Calculated properties

| Formula | Symmetry | Case | Theory | Remark | Result |
|---|---|---|---|---|---|
| Sc3Ni6Ge2 | Im-3m | - | DFT (r2SCAN) | - | absorptive part of the interband relative permittivity at 0.5 eV 93; absorptive part of the interband relative permittivity at 0.75 eV 47; absorptive part of the interband relative permittivity at 1 eV 24; absorptive part of the interband relative permittivity at 1.25 eV 28; absorptive part of the interband relative permittivity at 1.5 eV 40; absorptive part of the interband relative permittivity at 2 eV 27 |
| CaAg6Ge2 | P4/mmm | - | DFT (r2SCAN) | - | rigidity modulus 25.1 GPa; modulus of elasticity 68.5 GPa; lateral contraction ratio ν 0.36; calculated density 8.05 g cm⁻³; bulk modulus 81.4 GPa; universal anisotropic index 1.0 |
| SrAg2MgF6 | P21/c | hole carriers | HSE06 + spin-orbit coupling | The holes are so heavy that they may hop rather than move in bands, which the calculation assumes | 900 K Seebeck coefficient when doped to 1e+18 carriers per cubic centimeter 854 uV/K; 900 K Seebeck coefficient when doped to 1e+19 carriers per cubic centimeter 656 uV/K; 900 K Seebeck coefficient when doped to 1e+20 carriers per cubic centimeter 457 uV/K; 900 K Seebeck coefficient when doped to 1e+21 carriers per cubic centimeter 257 uV/K |
| Th2S5 | Pbcn | interstitial H | r2SCAN with HSE06 band edges | - | ZPL (h⁺ capture at q = -1) 1.41 eV; reorganization energy for hole capture by the q = -1 defect 1.13 eV; mean phonon energy ħω for hole capture at q = -1 22 meV; Huang–Rhys factor S (lower bound, hole capture, q = -1) 52.3; classical barrier for nonradiative hole capture in charge state -1 0.02 eV |
| Mn5Ru6Ga | Cmmm | - | DFT (r2SCAN) | - | average atomic basin volume of manganese from Bader analysis 10.0 Å^3; average atomic basin volume of ruthenium from Bader analysis 16.6 Å^3; average atomic basin volume of gallium from Bader analysis 11.4 Å^3 |
| TlRhBr6 | C2/m | - | r2SCAN+rVV10 | - | electron effective mass along a direction 15° from [100] 0.90 m_0; electron mass parallel to the b-axis 1.5 m_0; electron effective mass at 15° from the normal to the ab plane 2.1 m_0 |
| YIn2 | I41/amd | - | DFT (r2SCAN) | - | elastic stiffness constant C11 94.2 GPa; elastic stiffness constant C12 47.0 GPa; elastic stiffness constant C13 41.3 GPa; elastic stiffness constant C33 91.4 GPa; elastic stiffness constant C44 38.8 GPa; elastic stiffness constant C66 48.8 GPa |
| Co2MoAl | P4/mmm | - | DFT (r2SCAN) | - | CIELAB lightness 78; a* value 2; CIELAB b* 0.00; C* (CIELAB color) 2 |
| Mo2Ru5AlB2 | P4/mbm | - | DFT (r2SCAN) | - | volume 12 A^3/atom |
| K2CdSb(SH)S3(010) slab | P-1 | outermost layer K, subsurface K and S, from the bulk band edges | r2SCAN+rVV10 | - | conduction band minimum below the vacuum level 1.5 eV |
| NaCl2 | I4/mmm | - | r2SCAN+D4 | - | volume 27 A^3/atom |
| Ni9Al2Te | P4/mmm | - | r2SCAN + spin-orbit coupling | - | μ₀M_spin 0.16 T |
| WMo3Se2S6 | P-6m2 | calculated at 300 K | r2SCAN+rVV10 | - | median mean free path of heat-carrying phonons 210 nm; median heat-carrier speed 3.2 km/s; median lifetime of the phonons responsible for heat conduction 46 ps |
| Rb6OsF12 | R-3 | - | DFT (r2SCAN) | - | Js 0.10 T |
| ML WSSe (S side down) in contact with Al(100) | - | - | r2SCAN+rVV10 | - | rigid work of separation 0.389 J/m²; sheet-to-surface distance 3.131 Å; contact work function 4.404 eV; vacuum level with the sheet relative to that without it -0.552 eV |
| PtRh5Se8 | F-43m | - | DFT (r2SCAN) | - | shortest Rh–Se distance 2.39 Å; shortest Pt–Se distance 2.43 Å |
| Pt4Zn3In | I4/mmm | - | DFT (r2SCAN) | - | CIELAB lightness 77; a* value 1; CIELAB b* 6; C* (CIELAB color) 7 |
| BaLa2ZnO5 | I4/mcm | gallium atom occupying a zinc lattice site, 1/4 substitution | MACE-MPA-0+D3(BJ) (machine-learned potential) | - | ΔE_sub -0.8 eV |
| Ti2SbTe2 | P63/mmc | (0001) surface | DFT (r2SCAN) | - | surface energy 0.1 J/m² |
| C17H13FO2 | P-1 | - | r2SCAN+rVV10 | - | rigidity modulus 4.7 GPa; modulus of elasticity 12.6 GPa; lateral contraction ratio ν 0.34; calculated density 1.47 g cm⁻³; bulk modulus 12.5 GPa; universal anisotropic index 4.8 |
| SrIr4Si2 | P42/mnm | - | DFT (r2SCAN) | - | ρλ along the worst axis 26.8 ×10⁻¹⁶ Ω m² |
| Sm2Mn3Sb4S12 | P-1 | - | DFT (r2SCAN) | - | elastic stiffness constant C44 27.8 GPa; elastic stiffness constant C55 21.4 GPa; elastic stiffness constant C66 28.0 GPa; elastic stiffness constant C14 1.2 GPa; elastic stiffness constant C15 -13.0 GPa; elastic stiffness constant C16 -4.0 GPa |
| 3C-SiC | F-43m | iron atom occupying a carbon lattice site, Δμ at the growth limit of lowest defect ΔHf | r2SCAN with HSE06 band edges | - | defect formation energy ΔHD,q (q = +3, EF = EV) 2.35 eV; defect formation energy ΔHD,q (q = +1, EF = EV) 3.82 eV; defect formation energy ΔHD,q (q = 0, EF = EV) 5.56 eV; defect formation energy ΔHD,q (q = -1, EF = EV) 8.75 eV |
| MgHfNi2Bi2 | I-42d | - | DFT (r2SCAN) | - | ΔE(VB1–VB2) 0.15 eV |